formula	space group	theory	result	experiment
Tb<sub>2</sub>Au<sub>2</sub>In	P4/mbm, #127	r2SCAN meta-GGA	electron-phonon coupling parameter λ$_{ep}$ 0.59; percentage of the electron-phonon coupling constant λ from the three lowest branches 31 %; superconducting T$_c$ without 4f moments 1.0 K; SC transition temperature including gap anisotropy in the absence of 4f moments 1.3 K; McMillan estimate of T$_c$ with the 4f electrons treated as non-magnetic 1.2 K; Allen-Dynes superconducting critical temperature in the absence of 4f moments 1.2 K	-
SmPtAl	Pnma	r2SCAN meta-GGA	electron-phonon coupling parameter λ$_{ep}$ 0.55; percentage of the electron-phonon coupling constant λ from the three lowest branches 29 %; superconducting T$_c$ without 4f moments 1.2 K; SC transition temperature including gap anisotropy in the absence of 4f moments 1.3 K; McMillan estimate of T$_c$ with the 4f electrons treated as non-magnetic 1.4 K; Allen-Dynes superconducting critical temperature in the absence of 4f moments 1.4 K	-
AuCTi$_3$	No. 221	r2SCAN meta-GGA	electron-phonon coupling parameter λ$_{ep}$ 0.20; percentage of the electron-phonon coupling constant λ from the three lowest branches 18 %; superconducting critical temperature T$_c$ 0.00 K; T$_c$^aniso 0.00 K; electronic heat capacity coefficient renormalised by electron-phonon coupling 5.1 mJ/(K² mol of formula units); DOS at E$_F$ summed over both spin channels 0.36 per eV per atom	-
C$_2$NbTa	No. 123	PBEsol with spin–orbit coupling	electron-phonon coupling parameter λ$_{ep}$ 0.77; percentage of the electron-phonon coupling constant λ from the three lowest branches 34 %; superconducting critical temperature T$_c$ 9.5 K; T$_c$^aniso 9.6 K; critical temperature T$_c$ estimated with McMillan's equation 11 K; T$_c$^AD 11 K	-
NbS	No. 187	r2SCAN meta-GGA	electron-phonon coupling parameter λ$_{ep}$ 0.60; percentage of the electron-phonon coupling constant λ from the three lowest branches 67 %; superconducting critical temperature T$_c$ 4.0 K; T$_c$^aniso 5.0 K; critical temperature T$_c$ estimated with McMillan's equation 4.5 K; T$_c$^AD 4.6 K	-
CaFeO3	Pnma	DFT (PBEsol)	electron-phonon coupling strength in the minority spin channel 0.29; transport e-ph coupling strength of minority-spin electrons 0.35	-
NiPd$_2$Zn$_3$	No. 123	r2SCAN meta-GGA	electron-phonon coupling parameter λ$_{ep}$ 0.21; percentage of the electron-phonon coupling constant λ from the three lowest branches 43 %; superconducting critical temperature T$_c$ 0.00 K; T$_c$^aniso 0.00 K; electronic heat capacity coefficient renormalised by electron-phonon coupling 6.4 mJ/(K² mol of formula units); DOS at E$_F$ summed over both spin channels 0.37 per eV per atom	-
PdSbSe	No. 198	PBEsol with spin–orbit coupling	electron-phonon coupling parameter λ$_{ep}$ 0.37; percentage of the electron-phonon coupling constant λ from the three lowest branches 14 %; superconducting critical temperature T$_c$ 0.11 K; T$_c$^aniso 0.15 K; critical temperature T$_c$ estimated with McMillan's equation 0.13 K; T$_c$^AD 0.13 K	PdSbSe (phase not stated): superconducting temperature = 1 K
L12 Ni$_3$Pt	-	DFT (PBEsol)	electron-phonon coupling strength in the minority spin channel 0.42; transport e-ph coupling strength of minority-spin electrons 0.50	-
CaRhSn2	Cmcm	PBEsol with spin–orbit coupling	electron-phonon coupling parameter λ$_{ep}$ 0.28; percentage of the electron-phonon coupling constant λ from the three lowest branches 24 %; superconducting critical temperature T$_c$ 0.00 K; T$_c$^aniso 0.00 K; electronic heat capacity coefficient renormalised by electron-phonon coupling 4.5 mJ/(K² mol of formula units); DOS at E$_F$ summed over both spin channels 0.38 per eV per atom	-
ScCoC2	P4/nmm	r2SCAN meta-GGA	electron-phonon coupling parameter λ$_{ep}$ 0.10; percentage of the electron-phonon coupling constant λ from the three lowest branches 17 %; superconducting critical temperature T$_c$ 0.00 K; T$_c$^aniso 0.00 K; electronic heat capacity coefficient renormalised by electron-phonon coupling 1.2 mJ/(K² mol of formula units); DOS at E$_F$ summed over both spin channels 0.11 per eV per atom	-
Ge$_2$IrSc$_3$Zn$_3$	No. 189	r2SCAN meta-GGA	electron-phonon coupling parameter λ$_{ep}$ 0.46; percentage of the electron-phonon coupling constant λ from the three lowest branches 32 %; superconducting critical temperature T$_c$ 0.68 K; T$_c$^aniso 0.93 K; critical temperature T$_c$ estimated with McMillan's equation 0.81 K; T$_c$^AD 0.82 K	-
AuBaGe$_3$	No. 107	r2SCAN meta-GGA	electron-phonon coupling parameter λ$_{ep}$ 0.40; percentage of the electron-phonon coupling constant λ from the three lowest branches 22 %; superconducting critical temperature T$_c$ 0.25 K; T$_c$^aniso 0.28 K; critical temperature T$_c$ estimated with McMillan's equation 0.30 K; T$_c$^AD 0.30 K	-
BaAg2	P6/mmm	r2SCAN meta-GGA	electron-phonon coupling parameter λ$_{ep}$ 0.21; percentage of the electron-phonon coupling constant λ from the three lowest branches 56 %; superconducting critical temperature T$_c$ 0.00 K; T$_c$^aniso 0.00 K; electronic heat capacity coefficient renormalised by electron-phonon coupling 2.9 mJ/(K² mol of formula units); DOS at E$_F$ summed over both spin channels 0.34 per eV per atom	-
Ag$_3$Sn	No. 139	r2SCAN meta-GGA	electron-phonon coupling parameter λ$_{ep}$ 0.44; percentage of the electron-phonon coupling constant λ from the three lowest branches 41 %; superconducting critical temperature T$_c$ 0.29 K; T$_c$^aniso 0.34 K; critical temperature T$_c$ estimated with McMillan's equation 0.34 K; T$_c$^AD 0.34 K	Ag3Sn (Pmmn): superconducting temperature = 1.36 K
GeSnTb	No. 63	r2SCAN meta-GGA	electron-phonon coupling parameter λ$_{ep}$ 0.48; percentage of the electron-phonon coupling constant λ from the three lowest branches 26 %; superconducting T$_c$ without 4f moments 0.74 K; SC transition temperature including gap anisotropy in the absence of 4f moments 0.80 K; McMillan estimate of T$_c$ with the 4f electrons treated as non-magnetic 0.85 K; Allen-Dynes superconducting critical temperature in the absence of 4f moments 0.86 K	-
SmZn$_2$	No. 74	r2SCAN meta-GGA	electron-phonon coupling parameter λ$_{ep}$ 0.70; percentage of the electron-phonon coupling constant λ from the three lowest branches 34 %; superconducting T$_c$ without 4f moments 2.9 K; SC transition temperature including gap anisotropy in the absence of 4f moments 3.1 K; McMillan estimate of T$_c$ with the 4f electrons treated as non-magnetic 3.2 K; Allen-Dynes superconducting critical temperature in the absence of 4f moments 3.3 K	-
La2NiSb4	P-4m2	PBEsol with spin–orbit coupling	electron-phonon coupling parameter λ$_{ep}$ 0.39; percentage of the electron-phonon coupling constant λ from the three lowest branches 25 %; superconducting critical temperature T$_c$ 0.17 K; T$_c$^aniso 0.20 K; critical temperature T$_c$ estimated with McMillan's equation 0.19 K; T$_c$^AD 0.20 K	-
CuGa$_7$Sr$_2$	No. 115	r2SCAN meta-GGA	electron-phonon coupling parameter λ$_{ep}$ 0.62; percentage of the electron-phonon coupling constant λ from the three lowest branches 36 %; superconducting critical temperature T$_c$ 1.4 K; T$_c$^aniso 1.4 K; critical temperature T$_c$ estimated with McMillan's equation 1.7 K; T$_c$^AD 1.8 K	-
AlRhY	No. 62	r2SCAN meta-GGA	electron-phonon coupling parameter λ$_{ep}$ 0.54; percentage of the electron-phonon coupling constant λ from the three lowest branches 30 %; superconducting critical temperature T$_c$ 1.3 K; T$_c$^aniso 1.5 K; critical temperature T$_c$ estimated with McMillan's equation 1.6 K; T$_c$^AD 1.6 K	-
GdRu2Ge2	I4/mmm	DFT (PBEsol)	electron-phonon coupling strength in the minority spin channel 0.29; transport e-ph coupling strength of minority-spin electrons 0.31	-
CoGa$_3$	No. 136	r2SCAN meta-GGA	electron-phonon coupling parameter λ$_{ep}$ 0.43; percentage of the electron-phonon coupling constant λ from the three lowest branches 22 %; superconducting critical temperature T$_c$ 0.31 K; T$_c$^aniso 0.65 K; critical temperature T$_c$ estimated with McMillan's equation 0.37 K; T$_c$^AD 0.37 K	-
NiPdSi	No. 189	r2SCAN meta-GGA	electron-phonon coupling parameter λ$_{ep}$ 0.23; percentage of the electron-phonon coupling constant λ from the three lowest branches 32 %; superconducting critical temperature T$_c$ 0.00 K; T$_c$^aniso 0.00 K; electronic heat capacity coefficient renormalised by electron-phonon coupling 2.0 mJ/(K² mol of formula units); DOS at E$_F$ summed over both spin channels 0.23 per eV per atom	-
D019 Fe3Sn	P63/mmc	DFT (PBEsol)	electron-phonon coupling strength in the minority spin channel 0.38; transport e-ph coupling strength of minority-spin electrons 0.39	-
CsCl-type GaIr	-	PBEsol with spin–orbit coupling	electron-phonon coupling parameter λ$_{ep}$ 0.22; percentage of the electron-phonon coupling constant λ from the three lowest branches 90 %; superconducting critical temperature T$_c$ 0.00 K; T$_c$^aniso 0.00 K; electronic heat capacity coefficient renormalised by electron-phonon coupling 1.4 mJ/(K² mol of formula units); DOS at E$_F$ summed over both spin channels 0.25 per eV per atom	-
AlB$_2$	No. 191	r2SCAN meta-GGA	electron-phonon coupling parameter λ$_{ep}$ 0.48; percentage of the electron-phonon coupling constant λ from the three lowest branches 34 %; superconducting critical temperature T$_c$ 2.7 K; T$_c$^aniso 4.2 K; critical temperature T$_c$ estimated with McMillan's equation 3.2 K; T$_c$^AD 3.2 K	-
CuPbSm	No. 186	r2SCAN meta-GGA	electron-phonon coupling parameter λ$_{ep}$ 0.09; percentage of the electron-phonon coupling constant λ from the three lowest branches 21 %; superconducting T$_c$ without 4f moments 0.00 K; SC transition temperature including gap anisotropy in the absence of 4f moments 0.00 K; electronic heat capacity coefficient renormalised by electron-phonon coupling 1.0 mJ/(K² mol of formula units); DOS at E$_F$ summed over both spin channels 0.13 per eV per atom	-
CuNb$_4$Si	No. 124	r2SCAN meta-GGA	electron-phonon coupling parameter λ$_{ep}$ 0.67; percentage of the electron-phonon coupling constant λ from the three lowest branches 23 %; superconducting critical temperature T$_c$ 4.2 K; T$_c$^aniso 4.5 K; critical temperature T$_c$ estimated with McMillan's equation 4.5 K; T$_c$^AD 4.6 K	-
Al$_2$MgSi$_2$	No. 164	r2SCAN meta-GGA	electron-phonon coupling parameter λ$_{ep}$ 0.26; percentage of the electron-phonon coupling constant λ from the three lowest branches 46 %; superconducting critical temperature T$_c$ 0.00 K; T$_c$^aniso 0.00 K; electronic heat capacity coefficient renormalised by electron-phonon coupling 2.0 mJ/(K² mol of formula units); DOS at E$_F$ summed over both spin channels 0.13 per eV per atom	-
Ge$_2$NiPr	No. 63	r2SCAN meta-GGA	electron-phonon coupling parameter λ$_{ep}$ 0.40; percentage of the electron-phonon coupling constant λ from the three lowest branches 17 %; superconducting T$_c$ without 4f moments 0.28 K; SC transition temperature including gap anisotropy in the absence of 4f moments 0.39 K; McMillan estimate of T$_c$ with the 4f electrons treated as non-magnetic 0.32 K; Allen-Dynes superconducting critical temperature in the absence of 4f moments 0.33 K	-
CuNiSb$_2$Sr$_2$	No. 187	PBEsol with spin–orbit coupling	electron-phonon coupling parameter λ$_{ep}$ 0.20; percentage of the electron-phonon coupling constant λ from the three lowest branches 24 %; superconducting critical temperature T$_c$ 0.00 K; T$_c$^aniso 0.00 K; electronic heat capacity coefficient renormalised by electron-phonon coupling 7.6 mJ/(K² mol of formula units); DOS at E$_F$ summed over both spin channels 0.45 per eV per atom	-
Ge$_2$Nb$_3$	No. 127	r2SCAN meta-GGA	electron-phonon coupling parameter λ$_{ep}$ 0.89; percentage of the electron-phonon coupling constant λ from the three lowest branches 31 %; superconducting critical temperature T$_c$ 8.4 K; T$_c$^aniso 8.9 K; critical temperature T$_c$ estimated with McMillan's equation 8.7 K; T$_c$^AD 9.1 K	-